| Compound | Symmetry | Case | Method | Result |
|---|---|---|---|---|
| Si4O7Te | #8 | (10-1)-oriented surface | band alignment in G0W0 (on r²SCAN's bands) | surface G₀W₀ ionization energy (IE) of the lowest-energy facet 8.01 eV; depth of the G0W0 conduction band minimum below the vacuum level at the most stable surface 1.71 eV |
| Ti2TaRh3 | #123 | - | DFT-PBEsol | frequency of the lowest Γ-point optical mode (negative values denote imaginary frequencies) 73.62 1/cm |